We ran DFT (r2SCAN) on tetragonal W₅Si₃ in I4/mcm and found that its zero-point volume expansion is 0.32 % of volume, its equilibrium volume at 300 K is 14.38 Å³ per atom, its mass density at 300 K is 14.48 g/cc, its bulk modulus K0 in the static approximation is 285 GPa, its B(0 K) is 282 GPa and its B(300 K) is 278 GPa. In the lab, W5Si3 (I4/mcm) shows a density of 14.4 g/cm³ (298 K).